Compound; Space group; Case; Theory; Remark; Result
LaY2MgC; P4/mmm, No. 123; -; DFT-r2SCAN; -; "avg. Bader vol. (La) 28.5 Å3; avg. Bader vol. (Y) 21.2 Å3; avg. Bader vol. (Mg) 40.8 Å3; avg. Bader vol. (C) 21.2 Å3"
Li4PbCu3F12; Im-3; -; DFT-HSE06; -; "calculated direct band gap 4.97 eV; calculated band gap in the presence of spin-orbit coupling 4.89 eV"
TlHoS2; R-3m, No. 166; holes; DFT-HSE06; -; "maximum power factor divided by relaxation time at room temperature 2.9 ×10¹⁰ W/(m K² s); maximum power factor divided by relaxation time at 600 K 7.8 ×10¹⁰ W/(m K² s); maximum power factor divided by relaxation time at 900 K 14 ×10¹⁰ W/(m K² s)"
Sr3LaScN4; P21/c; -; DFT-r2SCAN; -; cell volume per atom 19.2 Å³/atom
YBi(PO4)2; I-4m2, No. 119; -; DFT-r2SCAN; -; "average net Bader charge per Y atom 2.36 e; average net Bader charge per Bi atom 2.19 e; average net Bader charge per P atom 3.87 e; average net Bader charge per O atom -1.54 e"
V4AgGaC2; P-6m2, No. 187; -; DFT-r2SCAN; -; calculated bandgap 0.00 eV
iron(II) bromide (FeBr2); P-3m1, No. 164; -; r2SCAN0; -; calculated bandgap 4.32 eV
Bi2S2Se; Immm; -; r2SCAN+D3(BJ); -; "calculated largest gap near E_F 1.010 eV; calculated E_gap (HOMO-LUMO) 1.010 eV"
Tl2TeI2Cl4; I4/m, No. 87; -; r2SCAN+rVV10; -; "n(I 5p) per atom summed over filled states 5.1; occupied I 5p band center relative to the valence band maximum -1.56 eV; n(Cl 3p) per atom summed over filled states 5.4; occupied Cl 3p band center relative to the valence band maximum -2.43 eV"
crystalline ZrAlN2 gate on HfO2, with 2 interfacial O atoms per nm²; -; -; DFT-r2SCAN; a learned potential made the glass; "metal work function after separation from the dielectric 4.477 eV; work of separation with slabs frozen at the interface geometry 4.444 J/m²"
CaLaCo4As4; P4/mmm; -; DFT-HSE06; -; "DOS within ~0.2 eV of E_F 0.313 states/eV per atom; spin polarisation near the Fermi level -16.83 %; G_H 67.55 GPa; isotropic Young's modulus in the Voigt–Reuss–Hill (VRH) scheme 165.2 GPa; C11 223.2 GPa; C12 29.41 GPa"
Sr3Sb2; Pnma; -; r2SCAN+rVV10; -; "average net Bader charge per Sr atom 1.37 e; average net Bader charge per Sb atom -2.06 e"